| Compound | Symmetry | Case | Functional | Remark | Result |
|---|---|---|---|---|---|
| Ag$_3$Zn$_4$In | Pmma | - | r2SCAN | - | density of states at the Fermi level 0.25 per eV per atom |
| Li$_3$SmHo$_2$S$_6$ | C2/m | - | HSE06 | 4f levels left out | theoretical band gap E$_g$ 2.8 eV |
| Ta$_2$Nb$_4$W | P$\bar{1}$ | - | r2SCAN | - | unscreened plasma energy of the conduction electrons 6.98 eV; unscreened plasma energy (minimum over polarisation directions) 6.81 eV; lowest bulk plasmon energy 14.03 eV; plasmonic quality factor −ε$_1$/ε$_2$ at 633 nm 0.10; solar energy absorption of an opaque layer 32 %; VLT (10 nm film) 24 % |
| tetragonal CuAlS$_2$(110) covered by cubic MgO(100) | - | - | r2SCAN+rVV10 | - | interface separation energy 0.572 J m-2; shortest film–substrate distance 1.79 Å; interfacial dipole -1.32 eV |
| La$_3$CoBi | Pm$\bar{3}$m | - | r2SCAN+rVV10 | - | electric field gradient (EFG) V$_{zz}$ at cobalt nuclei 0.00 ×10²¹ V/m²; electric field gradient (EFG) V$_{zz}$ at bismuth nuclei 0.00 ×10²¹ V/m² |
| ZnMoN2 | P63mc | - | r2SCAN | - | volume per atom 11 A^3/atom |
| LaGeTe3 | P21/c | - | r2SCAN+rVV10 | - | average Bader volume per La atom 24.0 Å³; average Bader volume per Ge atom 19.0 Å³; average Bader volume per Te atom 40.0 Å³ |
| ScMoN$_3$ | Ama2 | under biaxial strain of +1.5% in the (100) plane | DD-RSH-CAM | - | theoretical smallest valence-to-conduction band gap at the same k-point 2.482 eV |